r2SCAN meta-GGA run on tetragonal WMo₂Mn₅B₂ in P4/mbm, No. 127 finished: EFG Vzz (W) = -18.5 ×10²¹ V/m², quadrupole asymmetry parameter for tungsten = 0.00, EFG Vzz (Mo) = 3.12 ×10²¹ V/m², quadrupole asymmetry parameter for molybdenum = 0.54, Mo quadrupolar coupling constant CQ (absolute value) = 1.66 MHz, highest nuclear quadrupole resonance frequency of molybdenum = 0.473 MHz